DFT results

[r2SCAN] Ti3AlO (Pm-3m): cell volume (5 atoms) = 69.25 Å³
[r2SCAN0] Be3Mg3S5Te (P3m1): cell volume (12 atoms) = 235.2 Å³
[r2SCAN] Li10N3I (P-6m2): cell volume (Z = 1) = 186.9 Å³
[HSE06+D3(BJ)] SnS2 (R-3m): cell volume (hexagonal axes, 27 atoms) = 588.2 Å³